First-principles data

InGa$_2$Y$_2$ScN$_6$ (space group Amm2, no. 38) by PET-OMat-S (machine-learned potential) -> cell volume V 348.2 Å³, number of formula units Z 2
Ba$_4$GeP (space group P4/mmm, no. 123) by DFT (r2SCAN) -> unit cell volume 242.1 Å³, number of formula units Z 1
Sr$_2$BiSbO$_6$ (space group R$\bar{3}$, no. 148) by DFT-PBEsol -> cell volume V (hexagonal axes, 30 atoms) 442.9 Å³
tetragonal zirconium(IV) oxide by DFT-PBE -> conventional cell volume 69.60 Å³, number of atoms in the cell 6, volume per atom 11.60 Å³
Ti2ZnGe3 (space group Amm2) by DFT-PBEsol -> unit-cell volume (12 atoms) 184.0 Å³
LiNbIrTl (space group F$\bar{4}$3m, no. 216) by DFT (LDA) -> cell volume 249.5 Å³, number of formula units Z 4
CdPb$_4$Se$_5$ (space group I4/mmm, no. 139) by hybrid DFT (HSE06) -> unit-cell volume 567.7 Å³, number of atoms in the cell 20
CaBiO(CO3)F (space group C2/m) by DFT (r2SCAN) -> conventional cell volume (32 atoms) 406.1 Å³, volume per atom 12.69 Å³
PtAl$_5$ (space group P$\bar{3}$m1, no. 164) by DFT-PBEsol -> unit cell volume 94.60 Å³, number of atoms in the cell 6, volume per atom 15.77 Å³
Zr$_2$Fe$_2$Al (space group C2/m, no. 12) by DFT (r2SCAN) -> volume of the conventional unit cell (10 atoms) 161.1 Å³, volume per atom 16.11 Å³
Cu3In2Sn (space group Amm2) by PET-OMAD-S (machine-learned potential) -> unit cell volume 213.2 Å³, number of atoms in the cell 12
Al$_4$AsPSb$_2$ (space group P$\bar{4}$2m, no. 111) by r2SCAN+D3(BJ) -> volume of the conventional unit cell 200.1 Å³, number of atoms in the cell 8
SrSc$_2$ZrO$_6$ (space group P4/mmm, no. 123) by DFT-PBEsol -> unit cell volume 124.8 Å³, number of formula units Z 1, volume per atom 12.48 Å³
ScCo2In (space group Fm-3m) by DFT (r2SCAN) -> cell volume V (Z = 4) 246.6 Å³
Hf$_2$Zr$_4$TiVN$_4$ (space group Imm2, no. 44) by hybrid DFT (HSE06) -> conventional cell volume 349.4 Å³, number of formula units Z 2
SrU$_2$S$_4$ (space group I$\bar{4}$2d, no. 122) by DFT-PBE -> unit-cell volume 609.6 Å³, number of formula units Z 4, volume per atom 21.77 Å³
HgPb$_2$Cl$_4$ (space group C2/m, no. 12) by vdW-DF3-opt2 -> unit cell volume 483.8 Å³, number of atoms in the cell 14
TaW$_3$S$_8$ (space group Pmm2, no. 25) by PBE+D3(BJ) -> volume of the unit cell (12 atoms) 212.0 Å³, volume per atom 17.67 Å³
Sc2S (space group P63mc) by DFT (LDA) -> cell volume 116.5 Å³, number of atoms in the cell 6
Sn$_3$SeTe$_2$ (space group I4/mmm, no. 139) by DFT (r2SCAN) -> unit cell volume 368.4 Å³, number of formula units Z 2
YCo2Cu3 (space group Cmmm) by DFT-PBEsol -> cell volume (Z = 2) 164.0 Å³
BaTe (barium monotelluride) (space group Pm$\bar{3}$m, no. 221) by hybrid DFT (HSE06) -> unit cell volume (Z = 1) 75.47 Å³
VPtNi (space group Imm2) by PET-OMat-S (machine-learned potential) -> unit cell volume 78.57 Å³, number of atoms in the cell 6
rock-salt RbI (space group Fm-3m) by hybrid DFT (HSE06) -> unit cell volume 413.3 Å³, number of atoms in the cell 8